Computed values

compound & space group & functional & result & measured \\
\hline
rhombohedral CaBi$_2$SnO$_6$ & #146 & r2SCAN meta-GGA & E$_{hull}$ 39 meV atom⁻¹; cohesive energy (E$_{coh}$) 4.55 eV atom⁻¹; density 7.53 g/cm3; spin-orbit-corrected formation energy per atom -1.758 eV atom⁻¹ & - \\
trigonal Cs$_2$Cr(NO$_3$)$_5$ & #154 & r2SCAN+U & E$_{hull}$ 0.0 meV atom⁻¹; density 2.90 g/cm3 & - \\
monoclinic Li$_4$CrVO$_6$ & #5 & r2SCAN+U & E$_{hull}$ 80 meV atom⁻¹; density 3.72 g/cm3 & - \\
rhombohedral NaUO$_3$ & #161 & r2SCAN+U & E$_{hull}$ 5 meV atom⁻¹; density 7.15 g/cm3 & NaUO3 (orthorhombic CaTiO3 type, Pnma): density 7.2 g/cm³ (X-ray density, X-ray powder diffraction) \\
NaCrP2Se6 & C2 & r2SCAN+rVV10 & E$_{hull}$ 0.0 meV atom⁻¹; cohesive energy (E$_{coh}$) 3.37 eV atom⁻¹; density 4.24 g/cm3 & - \\
rhombohedral SrAg$_6$F$_8$ & #148 & r2SCAN meta-GGA & E$_{hull}$ 58 meV atom⁻¹; cohesive energy (E$_{coh}$) 3.45 eV atom⁻¹; density 6.28 g/cm3 & - \\
tetragonal BaMnF$_4$ & #140 & r2SCAN+U & E$_{hull}$ 81 meV atom⁻¹; density 4.40 g/cm3 & BaMnF4 (Cmc21): density 4.66 g/cm³ (single crystal, X-ray density, single-crystal X-ray diffraction) \\
monoclinic C$_4$H$_{12}$AlLi & #14 & r2SCAN+rVV10 & E$_{hull}$ 45 meV atom⁻¹; cohesive energy (E$_{coh}$) 3.80 eV atom⁻¹; density 0.96 g/cm3 & - \\
orthorhombic PbSe & #63 & r2SCAN+rVV10 & E$_{hull}$ 35 meV atom⁻¹; cohesive energy (E$_{coh}$) 3.54 eV atom⁻¹; density 8.36 g/cm3; spin-orbit-corrected formation energy per atom -0.537 eV atom⁻¹ & PbSe (Fm-3m): cohesive energy 523 kJ/mol (heats of formation), formation enthalpy -102.9 kJ/mol (298 K); PbSe (cubic, Fm-3m): density 8.15 g/cm³ \\
monoclinic Li$_3$MnSbO$_6$ & #5 & r2SCAN+U & E$_{hull}$ 48 meV atom⁻¹; density 4.43 g/cm3; spin-orbit-corrected formation energy per atom -2.030 eV atom⁻¹ & - \\
KBaPSe4 & Pnma & r2SCAN+rVV10 & E$_{hull}$ 0.0 meV atom⁻¹; cohesive energy (E$_{coh}$) 3.71 eV atom⁻¹; density 4.02 g/cm3 & - \\
ABW-type LiZnPO$_4$·H$_2$O & - & r2SCAN meta-GGA & E$_{hull}$ 11 meV atom⁻¹; cohesive energy (E$_{coh}$) 4.47 eV atom⁻¹; density 2.88 g/cm3 & density 2.86 g/cm³ (zeolite ABW type, powder, 298 K, calculated from X-ray cell, X-ray Rietveld refinement) \\
KMnBr2F & P4/mmm & r2SCAN+U+rVV10 & E$_{hull}$ 27 meV atom⁻¹; density 3.76 g/cm3 & - \\
tetragonal CuO & #131 & r2SCAN meta-GGA & E$_{hull}$ 9 meV atom⁻¹; cohesive energy (E$_{coh}$) 4.13 eV atom⁻¹; density 6.14 g/cm3 & CuO (C2/c): cohesive energy 744.8 kJ/mol (standard enthalpy of atomisation at 298 K); CuO (tenorite, C2/c): density 6.4 g/cm³ \\
tetragonal ordered Li$_2$Se$_{0.5}$S$_{0.5}$ & #141 & r2SCAN meta-GGA & E$_{hull}$ 6 meV atom⁻¹; cohesive energy (E$_{coh}$) 3.43 eV atom⁻¹; density 2.32 g/cm3 & - \\
monoclinic K$_3$Tl$_2$AcO$_6$ & #12 & r2SCAN meta-GGA & E$_{hull}$ 45 meV atom⁻¹; cohesive energy (E$_{coh}$) 3.94 eV atom⁻¹; density 6.82 g/cm3; spin-orbit-corrected formation energy per atom -1.652 eV atom⁻¹ & - \\